Simulation summary

PdAuSn$_8$ (#21); SevenNet-0 (machine-learned potential); cell volume: 512.7 Å³; number of atoms in the cell: 20
Lu$_2$Pt$_3$PdGa$_2$ (#156); r2SCAN; cell volume (Z = 1): 144.0 Å³
Ta$_5$C$_6$ (#65); PBEsol (remark: doubtful: the cells may differ in a second way, such as a distortion that only some of them made, so their differences needn't come from the stated change); cell volume (22 atoms): 254.3 Å³
TbCd$_2$ (#191); r2SCAN; cell volume (Z = 1): 72.75 Å³